## GeIBr (space group P3m1)
a calculation of effective masses (r²SCAN on HSE06+D3's structure, without spin-orbit coupling) results
energy separation between the VBM and the opposite-spin valence band edge: 0.00 eV